First-principles data

## Mg5Cd6 in Cmmm
r2SCAN results
total magnetic moment per atom: 0.00 Bohr magnetons per atom

## Li3BiO4 in Pnma
r2SCAN results
total magnetic moment per atom: 0.00 Bohr magnetons per atom

## Ba8PdZn2 in C2/m
r2SCAN results
total magnetic moment per atom: 0.00 Bohr magnetons per atom

## Mn3Ni5 in Cmmm
r2SCAN results
total magnetic moment per atom: 0.74 Bohr magnetons per atom

## KFeCl3 in C2/m
r2SCAN+U+rVV10 results
total magnetic moment per atom: 0.00 Bohr magnetons per atom

## Sc2Ni12P7 in P-6
r2SCAN results
total magnetic moment per atom: 0.00 Bohr magnetons per atom

## Pt2Ni in P-3m1
r2SCAN+SOC results
total magnetic moment per atom: 0.56 Bohr magnetons per atom

## LiPtGe in Pnma
r2SCAN+rVV10 results
total magnetic moment per atom: 0.00 Bohr magnetons per atom

## CaNbN2 in R-3m
PBEsol results
total magnetic moment per atom: 0.00 Bohr magnetons per atom

## MgFe3C in R-3m
r2SCAN results
total magnetic moment per atom: 0.00 Bohr magnetons per atom

## CuFeSb in P4/nmm, (100) facet, film thickness 3.8 Å
r2SCAN results
total magnetic moment per atom: 1.06 Bohr magnetons per atom

## Sr2TiF7 in P21/c
r2SCAN+U results
total magnetic moment per atom: 0.10 Bohr magnetons per atom

## Cr2GeB2 in P-4m2
r2SCAN results
total magnetic moment per atom: 0.00 Bohr magnetons per atom

## Mn5B6 in Cmmm, FM state
PBEsol results
total magnetic moment per atom: 0.70 Bohr magnetons per atom

## Sc3CoBi in P21/m
r2SCAN results
total magnetic moment per atom: 0.00 Bohr magnetons per atom

## scheelite-type KRuO4
r2SCAN results
total magnetic moment per atom: 0.00 Bohr magnetons per atom

## CoNi3 in P-6m2, +0.5% biaxial strain in the (0001) plane
PBEsol results
total magnetic moment per atom: 0.87 Bohr magnetons per atom
lab value: unstrained Co0.25Ni0.75 (alloy, Fm-3m): saturation moment per atom = 0.89 μB

## Pt3Ni2Au in P4/mmm
HISS results
total magnetic moment per atom: 0.57 Bohr magnetons per atom

## Ce2O2S in P-3m1
LDA results
total magnetic moment per atom: 0.37 Bohr magnetons per atom

## Fe4RhPd2Ni in P4/mmm
AM05 results
total magnetic moment per atom: 1.61 Bohr magnetons per atom

## BaCoO2 in Cmme, -0.75% biaxial strain parallel to (010)
HSE06 results
total magnetic moment per atom: 0.00 Bohr magnetons per atom

## Ti3V3Au2 in R32
r2SCAN results
total magnetic moment per atom: 0.00 Bohr magnetons per atom

## FeZn6 in Fm-3m, +3% biaxial strain in the (111) plane
LDA results
total magnetic moment per atom: 0.13 Bohr magnetons per atom

## TiV2Pd in P42/mmc
r2SCAN results
total magnetic moment per atom: 0.00 Bohr magnetons per atom